Simulation summary

compound	space group	theory	remark	result
HgCd3Se4	P-43m, #215	r2SCAN+rVV10	-	cell volume 228.3 Å³; number of formula units Z 1
Sr2La2CoTe2O12	R-3, #148	r²SCAN	doubtful: two programs disagree under PBEsol	volume of the unit cell (hexagonal axes) 746.4 Å³; number of formula units Z 3; volume per atom 13.09 Å³